DFT results

TlBiO$_2$ (C2/c)
functional: r2SCAN+rVV10
electron mass in a direction 11° away from the perpendicular to the b–c plane: 0.24 m₀
electron m* at 11° relative to the c axis: 0.38 m₀
m$_e$* along b: 0.45 m₀

C$_5$H$_{10}$N$_2$O$_2$ (P2$_1$/c)
functional: r2SCAN+rVV10
bandgap pressure coefficient α$_P$: -55.4 meV/GPa
calculated band gap volume deformation potential: 0.82 eV
calculated a$_V$ (lowest direct gap): 0.75 eV
incompressibility K: 14.7 GPa

Ir$_3$Si$_2$ (P-3m1), (10-12) surface plane
functional: DFT (r2SCAN)
E$_{surf}$: 2.28 J m-2

Ca2HfMoO6 (P21/c)
functional: hybrid DFT (HSE06)
largest absolute integrated magnetization in any Mo atomic sphere: 1.08 μB

Mn$_3$FeAs$_4$ (P2/m)
functional: DFT (r2SCAN)
C11: 130 GPa
C12: 53.2 GPa
C13: 47.8 GPa
C22: 135 GPa
C23: 67.8 GPa
C33: 135 GPa

Zn$_2$SnS$_4$ (I-42m)
functional: DFT (r2SCAN)
calculated E$_g$: 2.18 eV

Ba$_{11}$Sb$_{10}$ (Immm)
functional: r2SCAN+rVV10
N(E$_F$): 0.027 per eV per atom

RbCaZnCl$_5$ (C2/c)
functional: hybrid DFT (HSE06)
calculated minimum vertical gap between the valence and conduction bands: 6.23 eV
calculated E$_{gap}$ with SO coupling: 6.22 eV

Ba2In2Se5 (Pbca)
functional: vdW-DF2
calculated E$_g$: 1.04 eV

Ni$_3$Ga (P6$_3$/mmc)
functional: DFT (r2SCAN)
shear modulus G: 83.1 GPa
Young's modulus (Y): 219 GPa
Poisson ratio (ν): 0.32
density: 9.20 g/cm³
incompressibility K: 201 GPa
A^U: 0.23

LaNbO$_4$ (P4/nbm)
functional: Hartree-Fock
lowest optical phonon frequency at Γ (imaginary shown as negative): 63.53 cm^-1

UPt$_2$Si$_2$ (Fmmm), Lu$_{U}$ center, 1 in 6
functional: DFT (r2SCAN)
remark: doubtful: it relaxed to a cell whose proportions differ from the given one's by over 8%
substitution energy E$_{sub}$: -0.81 eV

Tl$_2$HfSe$_3$ (P2$_1$/m), Pb$_{Tl}$ center, site 2e at 0.75 0.25 0.5
functional: hybrid DFT (HSE06)
(+1/0) donor level above the valence band: 1.01 eV
(+1/0) donor level below the conduction band: 0.01 eV

MnO$_2$ (I4/m), temperature: 300
functional: Boltzmann equation in r2SCAN+U
mean relative phonon linewidth at 300 K (r2SCAN+U): 0.4 %
coherence fraction κ$_C$/κ$_L$ at 300 K (r2SCAN+U, BTE): 0.37 %

LuSb2O4Cl (P4/mmm, tetragonal)
functional: PET-OMat-S+D3(BJ) (machine-learned potential)
remark: without LO-TO splitting
ω$_{max}$(Γ): 557 cm^-1

Ti$_3$AlN$_2$ (P6$_3$/mmc)
functional: SevenNet-l3i5 (machine-learned potential)
E$_{form}$: -1.43 eV atom⁻¹